First-principles data

Calculations on Rb$_{3}$CrNp$_{2}$S$_{6}$ in C2/m with r2SCAN+rVV10 yield a formation energy relative to the convex hull of 57 meV atom⁻¹, a cohesive energy E$_{c}$ of 4.52 eV/atom, a D$_{calc}$ of 5.13 g/cm^3 and a formation enthalpy with spin-orbit coupling of -1.610 eV/atom.

Calculations on C$_{10}$H$_{18}$O$_{5}$ in C2 with r2SCAN+rVV10 yield a formation energy relative to the convex hull of 179 meV atom⁻¹, a cohesive energy E$_{c}$ of 4.43 eV/atom and a D$_{calc}$ of 1.40 g/cm^3.

Calculations on Rb3MoF8 in Cmc21 with r2SCAN+U yield a formation energy relative to the convex hull of 0.0 meV atom⁻¹ and a D$_{calc}$ of 4.06 g/cm^3.

Calculations on Ca$_{2}$MnO$_{3}$ in P$\bar{3}$m1 with r2SCAN+U yield a formation energy relative to the convex hull of 20 meV atom⁻¹ and a D$_{calc}$ of 3.97 g/cm^3.